DFT results

tetragonal Ru3RhSn8 [P422, no. 89] was studied in DFT-HSE06, where its cell volume equals 231.6 Å³, its number of formula units Z equals 1 and its volume per atom equals 19.30 Å³.

Within DFT-PBEsol, orthorhombic Zn2PbO4 [Cmmm, no. 65] is found to have a cell volume (Z = 2) of 175.6 Å³ and a volume per atom of 12.54 Å³.

KXe34F [P-6m2] was studied in rev-vdW-DF2, where its cell volume equals 2022 Å³ and its number of formula units Z equals 1.

cubic LiLaMgAu [F-43m, no. 216] was studied in DFT-r2SCAN, where its cell volume equals 365.3 Å³, its number of atoms in the cell equals 16 and its volume per atom equals 22.83 Å³.

cubic ordered InSb0.25P0.75 [P-43m, no. 215] was studied in DFT-PBEsol, where its cell volume equals 220.4 Å³ and its number of atoms in the cell equals 8.

corundum-type Mg4Ta2O9 was studied in DFT-r2SCAN, where its cell volume equals 321.9 Å³ and its number of atoms in the cell equals 30.

Within MACE-MPA-0 (machine-learned potential), tetragonal CuRh2Pt [I4/mmm, no. 139] is found to have a cell volume of 111.6 Å³ and a number of formula units Z of 2.

monoclinic CoCu [Cm, no. 8] was studied in PET-OMat-S (machine-learned potential), where its cell volume (12 atoms) equals 136.3 Å³ and its volume per atom equals 11.35 Å³.

Within rev-vdW-DF2, BaIr2As2 [I4/mmm] is found to have a cell volume (10 atoms) of 213.3 Å³ and a volume per atom of 21.33 Å³.

Within SCAN+rVV10, cubic CsTaO3 (cesium tantalate) [Pm-3m, no. 221] is found to have a cell volume (Z = 1) of 68.85 Å³ and a volume per atom of 13.77 Å³.

Within vdW-DF3-opt1, hexagonal Ti2AgPdGa2 [P-6m2, no. 187] is found to have a cell volume of 92.54 Å³ and a number of atoms in the cell of 6.

tetragonal SrPdO2 [P4/mmm, no. 123] was studied in MACE-MPA-0 (machine-learned potential), where its cell volume equals 58.66 Å³ and its number of formula units Z equals 1.